Computed values

tetragonal Mg4RhCu (P4/mmm) was studied in hybrid DFT (HSE06), where its E_form equals -0.31 eV atom⁻¹.
Within r2SCAN+rVV10, monoclinic Na5Zr2F13 (C2/m) is found to have a volumetric mass density of 3.48 g/cc, an energy relative to competing phases of -12 meV per atom and a cohesive energy of the solid of 5.07 eV atom⁻¹.
Within rev-vdW-DF2, hexagonal CaAuSi (P-6m2) (lattice fixed to that of SrAuSi) is found to have a near-Fermi-level density of states (DOS, window half-width ≈ 0.2 eV) of 0.474 states/eV per atom and an avg. Fermi velocity v_F of 6.457 10⁵ m/s.
Within MS1, hexagonal BaCaBO3F (P-6) is found to have an average volume per atom of 15.2 A^3/atom.
Within hybrid DFT (HSE06), hexagonal ScTaN2 (P63/mmc) is found to have a calculated E_g (direct) of 0.33 eV, a calculated band-gap energy (incl. SOC) of 0.16 eV and a calculated direct gap E_g,dir with spin-orbit coupling included of 0.17 eV.
Within r2SCAN+U, orthorhombic MnGa2TeO8 (Cmmm) is found to have a root mean square displacement (RMSD) of Mn along the crystallographic a axis at 298 K of 0.051 Å, a b-axis RMS displacement of Mn at 298 K of 0.057 Å, a root-mean-square displacement of manganese along the c axis at 298 K of 0.047 Å, a root mean square displacement (RMSD) of Ga along the crystallographic a axis at 298 K of 0.059 Å, a b-axis RMS displacement of Ga at 298 K of 0.074 Å and a root-mean-square displacement of gallium along the c axis at 298 K of 0.050 Å.
Within DFT (r2SCAN), monoclinic Ca2PtGa (P21/m) is found to have a stiffness coefficient c46 of 1.7 GPa.
amorphous Ge–As–Se (16 at.% Ge, 19 at.% As and 65 at.% Se) was studied in r2SCAN with HSE06's shift (remark: a learned potential made the glass), where its index of refraction at 1550 nm equals 2.548.